| formula | symmetry | system | theory | remark | result | observed |
|---|---|---|---|---|---|---|
| a-Ta-Zr-N (36 at.% Zr and 8 at.% N, balance Ta) | - | - | r2SCAN meta-GGA | a learned potential made the glass | density 11.717 g/cm3; mean coordination 12.087; mean nearest-neighbour bond distance 3.015 Å; E_form -0.063 eV atom⁻¹ | - |
| a-Se-Sb (16 at.% Sb, balance Se) | - | - | r2SCAN+rVV10 | - | density 4.660 g/cm3; modulus of elasticity in tension 14.723 GPa; mean nearest-neighbour bond distance 2.493 Å | - |
| Ba3Ti2O6 | I4/mmm | - | r2SCAN+U | - | density 5.76 g/cm3 | - |
| rhombohedral Mg3In2S6 | R3 | - | DFT (PBEsol) | - | density 3.07 g/cm3; E_compound − E_competing phases 76 meV/atom | - |
| BaIrO3 | C2/c | - | r2SCAN meta-GGA | - | density 9.15 g/cm3; E_compound − E_competing phases 36 meV/atom; cohesive energy per atom 5.33 eV atom⁻¹; electronic DOS g(E_F) 0.40 per eV per atom | density = 9.17 g/cm³ (6H, crystallographic density) |
| Ba2AgRuO6 | Pmmn | - | r2SCAN meta-GGA | - | density 6.75 g/cm3 | - |
| cubic VFeSb | F-43m | - | r2SCAN meta-GGA | - | density 7.56 g/cm3 | - |
| cubic Pd2CuGe | Fm-3m | - | r2SCAN meta-GGA | - | density 10.41 g/cm3; average nearest-neighbor distance 2.625 Å; lattice parameter along the a axis 6.062 Å; ⟨d_NN⟩ (Ge site, 8-fold coordination) 2.625 Å | - |
| orthorhombic iron tetraboride | Pnnm | - | r2SCAN+rVV10 | - | density 4.65 g/cm3; E_compound − E_competing phases 11 meV/atom; cohesive energy per atom 6.13 eV atom⁻¹; electronic DOS g(E_F) 0.29 per eV per atom | - |
| Hg2ZnTe3 | Cc | - | r2SCAN meta-GGA | - | density 7.14 g/cm3; E_compound − E_competing phases 6 meV/atom; cohesive energy per atom 1.85 eV atom⁻¹ | - |
| orthorhombic LiNdTi2O6 | Pmc21 | - | r2SCAN+rVV10 | - | density 5.11 g/cm3; E_compound − E_competing phases 11 meV/atom | - |
| ThFe4Al8 | I4/mmm | - | r2SCAN meta-GGA | - | density 5.71 g/cm3; E_compound − E_competing phases -36 meV/atom; cohesive energy per atom 4.46 eV atom⁻¹; electronic DOS g(E_F) 0.48 per eV per atom | - |
| amorphous As29Te71 | - | - | r2SCAN+rVV10 | - | density 5.486 g/cm3; mean coordination 2.400; mean nearest-neighbour bond distance 2.703 Å; E_form 0.119 eV atom⁻¹ | - |
| Ta3Mn2 | P4/mmm | - | r2SCAN meta-GGA | - | density 14.52 g/cm3; E_compound − E_competing phases 24 meV/atom; cohesive energy per atom 6.11 eV atom⁻¹; electronic DOS g(E_F) 0.34 per eV per atom | - |
| trigonal Y5Fe2Ni | P3m1 | - | r2SCAN meta-GGA | - | density 4.89 g/cm3; E_compound − E_competing phases 157 meV/atom; cohesive energy per atom 4.27 eV atom⁻¹; electronic DOS g(E_F) 0.75 per eV per atom | - |
| trigonal GeGaPSe | P3m1 | - | r2SCAN+D3(BJ) | - | density 4.532 g/cm3; average nearest-neighbor distance 2.397 Å; lattice parameter along the a axis 3.689 Å; c-axis length 7.842 Å; ⟨d_NN⟩ (P site, 3-fold coordination) 2.364 Å | - |
| orthorhombic Sr2CuNi2 | Immm | - | r2SCAN meta-GGA | - | density 5.630 g/cm3; average nearest-neighbor distance 2.691 Å; lattice parameter along the a axis 4.307 Å; lattice constant b 5.307 Å; c-axis length 9.192 Å; ⟨d_NN⟩ (Cu site, 4-fold coordination) 2.465 Å | - |
| a-SiMgON (25.1 at.% Si, 14.1 at.% Mg, 53.5 at.% O and 7.3 at.% N) | - | - | a learned potential | - | density 2.595 g/cm3; number density of atoms 77.872 atoms/nm³; average coordination number of the cations 4.275 | - |
| monoclinic Ga4Si | P2/c | - | r2SCAN meta-GGA | - | density 5.20 g/cm3; E_compound − E_competing phases 22 meV/atom; cohesive energy per atom 3.18 eV atom⁻¹; electronic DOS g(E_F) 0.15 per eV per atom | - |
| monoclinic InAl3As2SbP | Pm | - | r2SCAN meta-GGA | - | density 4.120 g/cm3; average nearest-neighbor distance 2.472 Å; lattice parameter along the a axis 7.157 Å; lattice constant b 4.136 Å; c-axis length 7.197 Å; angle between the a and c axes of the conventional cell 109.5 ° | - |
| Ba4As5P7 | P1 | - | HSE06 hybrid DFT | - | density 4.408 g/cm3; average nearest-neighbor distance 2.515 Å; lattice parameter along the a axis 6.615 Å; lattice constant b 7.988 Å; c-axis length 8.427 Å; average distance between P and its 2 nearest neighbours 2.264 Å | - |
| trigonal Cu3AsP | P-3m1 | - | r2SCAN+rVV10 | - | density 6.59 g/cm3; E_compound − E_competing phases 11 meV/atom; cohesive energy per atom 3.86 eV atom⁻¹; electronic DOS g(E_F) 0.36 per eV per atom | - |
| amorphous Al79Ba21 oxide | - | - | r2SCAN+rVV10 | a learned potential made the glass | density 3.64 g/cm3 | - |
| 1T-platinum diselenide | - | - | r2SCAN+rVV10 | - | density 9.23 g/cm3; E_compound − E_competing phases -106 meV/atom; cohesive energy per atom 4.28 eV atom⁻¹; electronic DOS g(E_F) 0.08 per eV per atom | density = 9.53 g/cm³ |
| triclinic NaPTeO5 | P-1 | - | r2SCAN meta-GGA | - | density 4.09 g/cm3; E_compound − E_competing phases -36 meV/atom; cohesive energy per atom 4.55 eV atom⁻¹ | - |
| monoclinic Zn8Ge8Sb15N | C2 | - | HSEsol | - | density 5.81 g/cm3; E_compound − E_competing phases 85 meV/atom | - |
| monoclinic Na2FeIrO6 | P21/c | - | r2SCAN+U | - | density 6.01 g/cm3; E_compound − E_competing phases 37 meV/atom; electronic DOS g(E_F) 0.34 per eV per atom | - |
| CoC4 | C2/m | - | r2SCAN+rVV10 | - | density 4.77 g/cm3; E_compound − E_competing phases 540 meV/atom; cohesive energy per atom 6.63 eV atom⁻¹ | - |
| orthorhombic YMo4N5 | Pmma | - | r2SCAN+rVV10 | - | density 7.49 g/cm3; E_compound − E_competing phases 11 meV/atom; cohesive energy per atom 6.14 eV atom⁻¹; electronic DOS g(E_F) 0.22 per eV per atom | - |
| a-AlSiON (24 at.% Al, 18.1 at.% Si, 29.5 at.% O and 28.4 at.% N) | - | - | r2SCAN+rVV10 | a learned potential made the glass | density 3.04 g/cm3 | - |
| tetragonal W54B | P4/mmm | NSP calculation | r2SCAN meta-GGA | - | density 19.00 g/cm3; cohesive energy per atom 7.90 eV atom⁻¹; electronic DOS g(E_F) 0.396 per eV per atom | - |
| trigonal YHfONS | P3m1 | - | r2SCAN meta-GGA | - | density 7.19 g/cm3; cohesive energy per atom 6.89 eV atom⁻¹ | - |